Simulation summary

r2SCAN+D4 predicts that SbP [R3m] has a volume of the conventional unit cell (hexagonal axes, 6 atoms) of 138.9 Å³ and a volume per atom of 23.15 Å³.
DFT (LDA) gives K2Te [Fm-3m] a volume of the conventional unit cell (12 atoms) of 497.6 Å³.
r2SCAN+rVV10 gives HgSb2F12 [R-3, No. 148] a volume of the conventional unit cell (hexagonal axes, Z = 3) of 627.8 Å³ and a volume per atom of 13.95 Å³.
DFT-PBEsol predicts that SrBi2TiO6 [P4/mmm] has a volume of the conventional unit cell of 157.5 Å³ and a number of atoms in the cell of 10.
DFT (r2SCAN) predicts that Mg3Au [P-3c1, No. 165] has a volume of the conventional unit cell of 477.4 Å³ and a number of atoms in the cell of 24.
hybrid DFT (HSE06) predicts that delafossite CuInO2 [R-3m, No. 166] has a volume of the conventional unit cell (hexagonal axes) of 164.5 Å³ and a number of atoms in the cell of 12.
PET-OMat-S (machine-learned potential) predicts that CuSn2 [Fm-3m, No. 225] has a volume of the conventional unit cell (12 atoms) of 274.3 Å³ and a volume per atom of 22.86 Å³.
DFT-PBEsol predicts that ordered CdSe0.75S0.25 [P-43m, No. 215] has a volume of the conventional unit cell of 218.7 Å³ and a number of atoms in the cell of 8.
hybrid DFT (HSE06) gives Zr4Pd3Au [Pm, No. 6] a volume of the conventional unit cell of 154.1 Å³ and a number of atoms in the cell of 8.
DFT (r2SCAN) predicts that Sc2TiB6 [P6/mmm, No. 191] has a volume of the conventional unit cell (9 atoms) of 85.92 Å³.
DFT-PBEsol gives α-Li3Sb a volume of the conventional unit cell (Z = 2) of 154.1 Å³ and a volume per atom of 19.27 Å³.
DFT-PBEsol gives La8PtAu2 [C2/m, No. 12] a volume of the conventional unit cell of 636.9 Å³ and a number of atoms in the cell of 22.
r2SCAN+rVV10 predicts that C4H6FN3Zn [I-42d, No. 122] has a volume of the conventional unit cell of 1146 Å³ and a number of atoms in the cell of 120.
DFT-PBEsol gives AgCuAl2 [Pmm2] a volume of the conventional unit cell of 58.45 Å³, a number of formula units Z of 1 and a volume per atom of 14.61 Å³.
MACE-MPA-0 (machine-learned potential) gives CdRhNiHg [F-43m, No. 216] a volume of the conventional unit cell of 263.0 Å³ and a number of formula units Z of 4.
PET-OMat-S (machine-learned potential) predicts that Cd3SnS4 [Cmmm, No. 65] has a volume of the conventional unit cell (16 atoms) of 349.3 Å³.
DFT (r2SCAN) predicts that Zr6PdIn [I4/mmm] has a volume of the conventional unit cell of 349.3 Å³ and a number of formula units Z of 2.
DFT (r2SCAN) gives Zr3BeB5 [P-6m2, No. 187] a volume of the conventional unit cell of 96.48 Å³ and a number of formula units Z of 1.
PET-OMat-S (machine-learned potential) gives ZnCd3Te4 [Amm2, No. 38] a volume of the conventional unit cell of 553.6 Å³ and a number of formula units Z of 2.
DFT (r2SCAN) predicts that BaMgN4 [C2, No. 5] has a volume of the conventional unit cell (12 atoms) of 183.7 Å³ and a volume per atom of 15.31 Å³.
DFT (r2SCAN) gives Ir3Si [Cmcm] a volume of the conventional unit cell of 233.8 Å³ and a number of atoms in the cell of 16.
DFT (r2SCAN) gives K2TiSi6O15 [Cc] a volume of the conventional unit cell of 1326 Å³ and a number of atoms in the cell of 96.
r2SCAN+U gives CoSO4 [I-4, No. 82] a volume of the conventional unit cell (12 atoms) of 183.8 Å³.
DFT (r2SCAN) predicts that TbHo2TmN4 [P2/m, No. 10] has a volume of the conventional unit cell of 114.4 Å³ and a number of atoms in the cell of 8.